DFT results

DFT-r2SCAN run on LiInP2O7 (lithium indium diphosphate) (P2_1) (remark: signs depend on the cell's orientation) finished: 43 component of the linear electro-optic tensor r = 0.35 pm/V, 63 component of the linear electro-optic tensor r = -0.32 pm/V, 22 component of the linear electro-optic tensor r = 0.29 pm/V, 61 component of the linear electro-optic tensor r = 0.12 pm/V, 32 component of the linear electro-optic tensor r = 0.11 pm/V, 12 component of the linear electro-optic tensor r = 0.10 pm/V
r²SCAN and r²SCAN+rVV10 run on ordered W0.75Mo0.25S2 (P-6m2) (remark: signs depend on the cell's orientation) finished: 22 component of the linear electro-optic tensor r = -0.09 pm/V
r²SCAN and r²SCAN+rVV10 run on BiS2 (bismuth disulfide) (P2_1) (remark: signs depend on the cell's orientation) finished: 22 component of the linear electro-optic tensor r = -4.50 pm/V, 61 component of the linear electro-optic tensor r = -4.26 pm/V, 43 component of the linear electro-optic tensor r = -1.94 pm/V, 12 component of the linear electro-optic tensor r = -1.79 pm/V, 32 component of the linear electro-optic tensor r = -1.52 pm/V, 52 component of the linear electro-optic tensor r = -0.01 pm/V
DFT-r2SCAN run on Ba3SiO5 (tribarium silicate) (P-43m) (remark: signs depend on the cell's orientation) finished: 41 component of the linear electro-optic tensor r = -4.42 pm/V
r²SCAN and r²SCAN+rVV10 run on ZnGa2Te3Se (P1) (remark: signs depend on the cell's orientation) finished: 61 component of the linear electro-optic tensor r = -0.35 pm/V, 12 component of the linear electro-optic tensor r = -0.33 pm/V, 13 component of the linear electro-optic tensor r = -0.28 pm/V, 62 component of the linear electro-optic tensor r = 0.20 pm/V, 33 component of the linear electro-optic tensor r = 0.20 pm/V, 21 component of the linear electro-optic tensor r = 0.16 pm/V
r²SCAN and r²SCAN+rVV10 run on AgGaP2S6 (C2) (remark: signs depend on the cell's orientation) finished: 43 component of the linear electro-optic tensor r = -0.05 pm/V, 63 component of the linear electro-optic tensor r = 0.02 pm/V
DFT-r2SCAN run on Ta12MoO33 (C2) (remark: signs depend on the cell's orientation) finished: 61 component of the linear electro-optic tensor r = 0.01 pm/V, 52 component of the linear electro-optic tensor r = -0.01 pm/V
DFT-r2SCAN run on Mg2TaN3 (Cmc21) (remark: signs depend on the cell's orientation) finished: 33 component of the linear electro-optic tensor r = -1.15 pm/V, 42 component of the linear electro-optic tensor r = 0.95 pm/V, 23 component of the linear electro-optic tensor r = 0.79 pm/V, 51 component of the linear electro-optic tensor r = 0.34 pm/V, 13 component of the linear electro-optic tensor r = 0.26 pm/V
r²SCAN and r²SCAN+rVV10 run on ordered Cd0.75Zn0.25Te (I-42m) (remark: signs depend on the cell's orientation) finished: 41 component of the linear electro-optic tensor r = 5.10 pm/V, 63 component of the linear electro-optic tensor r = 5.06 pm/V
DFT-r2SCAN run on Ag2SO4 (silver sulphate) (I-42m) (remark: signs depend on the cell's orientation) finished: 63 component of the linear electro-optic tensor r = -3.20 pm/V, 41 component of the linear electro-optic tensor r = -0.39 pm/V